Simulation summary

Within DFT (r2SCAN), SrSbF<sub>5</sub> in Pbcm is found to have a unit cell volume (Z = 4) of 433.4 Å³. Mn<sub>2</sub>BaP<sub>2</sub> in I4/mmm was studied in revPBE+D3, where its unit cell volume equals 176.6 Å³ and its number of atoms in the cell equals 10. Within PET-OMat-S (machine-learned potential), Cu<sub>3</sub>Ni<sub>6</sub>Ru<sub>4</sub>Co<sub>2</sub> in C2/m is found to have a unit cell volume of 355.1 Å³ and a number of atoms in the cell of 30. CdNa<sub>2</sub>Cl<sub>4</sub> in Cmmm was studied in LAK, where its unit cell volume (Z = 2) equals 339.8 Å³. Al<sub>8</sub>Pt<sub>3</sub>AgRu<sub>4</sub> in I4/mmm was studied in DFT (PBEsol), where its unit cell volume (Z = 2) equals 437.8 Å³. GaAl2As3 in P3m1 was studied in DFT (r2SCAN), where its unit cell volume equals 273.9 Å³ and its number of formula units Z equals 2. Within EAM (force field), Ni<sub>4</sub>Pt<sub>2</sub>Co<sub>3</sub> in C2/m is found to have a unit cell volume (Z = 2) of 207.5 Å³. Within optB86b-vdW, PoTe<sub>2</sub> in P-3m1 is found to have a unit cell volume of 103.2 Å³ and a number of formula units Z of 1. Within MACE-MPA-0 (machine-learned potential), SnDyO in P4/nmm (remark: not the ground state) is found to have a unit cell volume (Z = 2) of 125.6 Å³. CdSe in P63/mmc was studied in DFT (PBE), where its unit cell volume equals 95.33 Å³ and its number of atoms in the cell equals 4. half-Heusler IrTiAs in F-43m was studied in HSE12s, where its unit cell volume equals 200.6 Å³ and its number of formula units Z equals 4. Within DFT (r2SCAN), IrCeSr<sub>2</sub>O<sub>6</sub> in P2<sub>1</sub>/c (remark: doubtful) is found to have a unit cell volume (20 atoms) of 282.3 Å³. Within hybrid DFT (HSE06), Au4Cu4Ge in I4/mmm is found to have a unit cell volume (18 atoms) of 273.9 Å³. Within PBE+D3(BJ), InS in R3m is found to have a unit cell volume (hexagonal axes, Z = 6) of 311.4 Å³. CN in Pnnm was studied in MACE-MPA-0+D3(BJ) (machine-learned potential), where its unit cell volume (8 atoms) equals 49.45 Å³ and its volume per atom equals 6.181 Å³. Within MACE-MPA-0 (machine-learned potential), MnSr<sub>2</sub>O<sub>4</sub> in I4/mmm (remark: not the ground state) is found to have a unit cell volume (Z = 2) of 190.1 Å³. Within PET-OMat-S (machine-learned potential), Ni<sub>6</sub>PdPt<sub>2</sub> in P4<sub>2</sub>/mnm is found to have a unit cell volume of 224.5 Å³ and a number of atoms in the cell of 18. CeB<sub>6</sub> in Pm-3m was studied in PET-OMat-S (machine-learned potential), where its unit cell volume (Z = 1) equals 69.97 Å³. Within DFT (PBEsol), AgLa<sub>2</sub>LiO<sub>2</sub>S<sub>2</sub> in P-4m2 is found to have a unit cell volume of 140.0 Å³, a number of atoms in the cell of 8 and a volume per atom of 17.51 Å³. KAc<sub>2</sub>IO<sub>8</sub> in P2/m was studied in DFT (r2SCAN), where its unit cell volume equals 179.6 Å³ and its number of atoms in the cell equals 12. Mo<sub>2</sub>VSi<sub>3</sub>C<sub>6</sub> in P3m1 was studied in PET-OMat-S (machine-learned potential), where its unit cell volume equals 137.3 Å³, its number of atoms in the cell equals 12 and its volume per atom equals 11.44 Å³. Sn<sub>8</sub>Hg in R-3m was studied in r2SCAN+rVV10, where its unit cell volume (hexagonal axes, 27 atoms) equals 979.0 Å³. Within SCAN+rVV10, BaPdTe2 in I-4m2 is found to have a unit cell volume of 240.5 Å³ and a number of atoms in the cell of 8. Tl3GaF6 in Fm-3m was studied in DFT (r2SCAN), where its unit cell volume equals 725.2 Å³ and its number of formula units Z equals 4.